Simulation summary

LiBa4AgC2O10 (I-42m) | MACE-MPA-0 (machine-learned potential) | unit-cell volume: 545.7 Å³ | number of formula units Z: 2
orthorhombic SnV5 (Cmmm, No. 65) | DFT (PBEsol) | unit-cell volume: 169.6 Å³ | number of formula units Z: 2
tetragonal FeCoSe2 (P-4m2, No. 115) | HSEsol | unit-cell volume: 88.88 Å³ | number of formula units Z: 1
tetragonal Nb2ZrN (P4/nmm, No. 129) | LAK | unit-cell volume: 128.0 Å³ | number of atoms in the cell: 8
tetragonal Al5Co4Hf (P4/mmm, No. 123) | MACE-MPA-0 (machine-learned potential) | unit-cell volume: 128.2 Å³ | number of formula units Z: 1 | volume per atom: 12.82 Å³
orthorhombic MgAg2Cl2Br2 (Cmmm, No. 65) | r2SCAN meta-GGA | unit-cell volume: 346.9 Å³ | number of atoms in the cell: 14
monoclinic ordered W0.75Mo0.25Se1.75Te0.25 (Cm, No. 8) | rVV10 | unit-cell volume: 529.5 Å³ | number of atoms in the cell: 24
orthorhombic TiLi2K2Se4 (C222, No. 21) | r2SCAN meta-GGA | unit-cell volume: 468.5 Å³ | number of formula units Z: 2 | volume per atom: 26.03 Å³
tetragonal PdSrGeSi2 (I4mm, No. 107) | r2SCAN meta-GGA | unit-cell volume (Z = 2): 193.3 Å³
FeNbSb half-Heusler | DFT (PBE) | unit-cell volume (Z = 4): 211.0 Å³ | volume per atom: 17.59 Å³
zincblende LiI (F-43m, No. 216) | DFT (PBEsol) | unit-cell volume: 253.9 Å³ | number of atoms in the cell: 8 | volume per atom: 31.74 Å³
hexagonal VMoCo2P4 (P-6m2, No. 187) | PET-OMat-S (machine-learned potential) | unit-cell volume (8 atoms): 103.8 Å³ | volume per atom: 12.98 Å³
tetragonal ordered In0.25Ga0.25Al0.5P (P-42m, No. 111) | DFT (PBE) | unit-cell volume: 177.0 Å³ | number of atoms in the cell: 8
tetragonal AgRbCl3 (I4/mmm, No. 139) | r2SCAN+rVV10 | unit-cell volume: 515.4 Å³ | number of atoms in the cell: 20
rhombohedral Al2Ga3In2As7 (R3m, No. 160) | HSE06 hybrid DFT | unit-cell volume (hexagonal axes): 1025 Å³ | number of atoms in the cell: 42 | volume per atom: 24.40 Å³
rhombohedral BaSeF6 (R-3m, No. 166) | r2SCAN+rVV10 | unit-cell volume (hexagonal axes, 24 atoms): 349.9 Å³